According to DFT-r2SCAN, Ti4BN2 (space group #63) has a resistivity at 300 K (a) of 29 μΩ cm, a resistivity at 300 K (b) of 44 μΩ cm and a resistivity at 300 K (c) of 52 μΩ cm.
In experiments on Ta2C (hexagonal), the resistivity is 80 μΩ cm. According to PBEsol + SOC, Ta2C (space group #58) has a resistivity at 300 K (a) of 31 μΩ cm, a resistivity at 300 K (b) of 33 μΩ cm and a resistivity at 300 K (c) of 38 μΩ cm.
According to DFT-r2SCAN, Al5Au2Sr (space group #71) has a resistivity at 300 K (a) of 12 μΩ cm, a resistivity at 300 K (b) of 20 μΩ cm and a resistivity at 300 K (c) of 19 μΩ cm.
At the DFT-r2SCAN level, Pd4S (space group P-421c) shows a resistivity at 300 K (a) of 48 μΩ cm and a resistivity at 300 K (c) of 100 μΩ cm.
According to DFT-r2SCAN, ordered Zr0.5Ti0.5Sb0.5P0.5 (space group #186) has a resistivity at 300 K (a) of 33 μΩ cm and a resistivity at 300 K (c) of 34 μΩ cm.
At the DFT-r2SCAN level, Pt2LaSrAs2 (space group #164) shows a resistivity at 300 K (a) of 17 μΩ cm and a resistivity at 300 K (c) of 1000 μΩ cm.
As measured, NiCo (Fm-3m) has a resistivity of 24 μΩ cm (298 K). According to DFT-PBEsol, NiCo (space group #51) has a resistivity at 300 K (a) of 2.6 μΩ cm, a resistivity at 300 K (b) of 2.0 μΩ cm and a resistivity at 300 K (c) of 2.1 μΩ cm.
According to DFT-r2SCAN, Ni2SrP4 (space group #70) has a resistivity at 300 K (a) of 45 μΩ cm, a resistivity at 300 K (b) of 34 μΩ cm and a resistivity at 300 K (c) of 50 μΩ cm.
Experiment gives Mo2C (hexagonal, P63/mmc) a resistivity of 41 μΩ cm (single crystal, along c, approximate, annealed at 2200 C for 4 h). Experiment gives Mo2C (phase not stated) a resistivity of 57 μΩ cm. At the DFT-r2SCAN level, Mo2C (space group R-3m) shows a resistivity at 300 K (a) of 13 μΩ cm and a resistivity at 300 K (c) of 19 μΩ cm.
At the PBEsol + SOC level, SnGa5Ba5 (space group #187) shows a resistivity at 300 K (a) of 81 μΩ cm and a resistivity at 300 K (c) of 140 μΩ cm.
At the DFT-r2SCAN level, Sc4P3Se (space group #65) shows a resistivity at 300 K (a) of 15 μΩ cm, a resistivity at 300 K (b) of 15 μΩ cm and a resistivity at 300 K (c) of 14 μΩ cm.